DFT results

r²SCAN with spin–orbit coupling run on La₂S₅SnZn (Cmc2₁, No. 36) (remark: The undoped crystal's own electrons and holes change the coefficient by 10 μV/K or more up to 10¹⁹ per cm³ at 900 K, and the second set's often at heavier doping and lower temperature too. Those values hang on the gap, and on giving electrons and holes the same relaxation time. r2SCAN usually makes a gap too narrow. HSE06 gives these bands a gap of 1.09 eV) finished: undoped Seebeck coefficient with scattering by density of states (600 K) = -277 μV/K, undoped Seebeck coefficient with scattering by density of states (900 K) = -273 μV/K
HSE06 with spin–orbit coupling run on 1T-PtSe2 (P-3m1) finished: undoped Seebeck coefficient with scattering by density of states (300 K) = -13 μV/K, undoped Seebeck coefficient with scattering by density of states (600 K) = 16 μV/K, undoped Seebeck coefficient with scattering by density of states (900 K) = 34 μV/K
HSE06 hybrid DFT run on SmMgTl (P-62m) finished: undoped Seebeck coefficient with scattering by density of states (300 K) = 11 μV/K, undoped Seebeck coefficient with scattering by density of states (600 K) = 15 μV/K, undoped Seebeck coefficient with scattering by density of states (900 K) = 15 μV/K
HSE06 with spin–orbit coupling run on Sc2Rh5GeB2 (P4/mbm) finished: undoped Seebeck coefficient with scattering by density of states (300 K) = -3 μV/K, undoped Seebeck coefficient with scattering by density of states (600 K) = -10 μV/K, undoped Seebeck coefficient with scattering by density of states (900 K) = -18 μV/K